Calculated properties

orthorhombic MnVO₃ (Cmcm, orthorhombic) | r²SCAN+U | calculated minimum direct band gap: 2.27 eV
monoclinic LiAgF₄ (C2/c, monoclinic) | HSE | calculated minimum direct band gap: 3.52 eV | calculated fundamental gap including spin–orbit effects: 3.39 eV
rhombohedral Na₃Tb₃ZrS₈ (R-3m, rhombohedral) | HSE (remark: 4f levels left out) | calculated minimum direct band gap: 2.73 eV
rhombohedral RbNa₂UBr₆ (R3, rhombohedral) | HSE | calculated minimum direct band gap: 3.14 eV
monoclinic K₂Ca₆Si₄O₁₅ (P2/c, monoclinic) | HSE | calculated minimum direct band gap: 6.66 eV
monoclinic GdCu₃O₃ (P2/c, monoclinic) | r²SCAN | calculated minimum direct band gap: 1.26 eV
tetragonal SrYCoO₄ (I4mm, tetragonal) | HSE | calculated minimum direct band gap: 3.15 eV | calculated fundamental gap including spin–orbit effects: 3.01 eV
rhombohedral BaMgBiI (R-3m, rhombohedral) | r²SCAN+rVV10 | calculated minimum direct band gap: 1.66 eV | calculated fundamental gap including spin–orbit effects: 1.00 eV
Ca2CdAsP (Cmc21) | HSE | calculated minimum direct band gap: 1.85 eV | calculated fundamental gap including spin–orbit effects: 1.83 eV
orthorhombic Cs₂GaTiS₄ (Fddd, orthorhombic) | HSE | calculated minimum direct band gap: 2.19 eV
monoclinic K₄V(CN)₆ (P2₁/c, monoclinic) | HSE | calculated minimum direct band gap: 2.96 eV
trigonal KFeTeO₆ (P312, trigonal) | HSE | calculated minimum direct band gap: 2.77 eV | calculated fundamental gap including spin–orbit effects: 2.69 eV